{"formula": "orthorhombic Bi3 Dy5", "sg": "Pnma, no. 62", "xc": "r2SCAN+rVV10", "average volume per atom [Å³ per atom]": 28.7}